Computed values

According to r²SCAN+rVV10, rubidium sodium mercury arsenide (Rb2Na2HgAs2) in R-3m has an electron effective mass of 0.27 m_e.

At the r²SCAN+rVV10 level, C12H10CuIN4 in P-1 shows an electron effective mass of 3.30 m_e.

At the optB88-vdW level, cesium sodium magnesium selenide (CsNaMgSe2) in I-4m2 shows an electron effective mass of 0.23 m_e.

At the DFT (r2SCAN) level, Ga2 Mg1 Se3 Te1 in C2 shows an electron effective mass of 0.23 m_e.

According to DFT (PBEsol), BeLi2Cl4 in I-42m has an electron effective mass of 0.49 m_e.

At the r²SCAN+SOC level, Be1 Hg3 S3 Te1 in R3m shows an electron effective mass of 0.11 m_e.

At the DFT (r2SCAN) level, indium gallium nitride (In5Ga3N8) in C222 shows an electron effective mass of 0.23 m_e.

According to HLE17, Mg2 S1 Te1 in I-42d has an electron effective mass of 0.26 m_e.

According to DFT (r2SCAN), H3 N1 O6 Sr2 in P-62m has an electron effective mass of 3.10 m_e.

At the DFT (PBEsol) level, Ca5 Se4 Te1 in I4/m (remark: doubtful) shows an electron effective mass of 0.37 m_e.

According to LMBJ, potassium lithium cadmium selenide (KLiCdSe2) in C2/m has an electron effective mass of 0.35 m_e.

According to r²SCAN+rVV10, Al1 Fr1 H8 N4 in P4/n has an electron effective mass of 0.37 m_e.

At the HSE06+D3(BJ) level, Te4O4SeS3 in Cm (remark: doubtful) shows an electron effective mass of 0.26 m_e.

According to rVV10, Cl in Pbca (4 GPa) (remark: doubtful: it relaxed to a cell whose proportions differ from the given one's by over 8%) has an electron effective mass of 0.92 m_e.

According to DFT (PBEsol), As2 C1 Cs1 K1 in C2/m (m/n superlattice, m = 2, n = 2) (remark: doubtful) has an electron effective mass of 1.02 m_e.

At the DFT (PBEsol) level, CsTlTiCl5Br in Imm2 shows an electron effective mass of 2.11 m_e.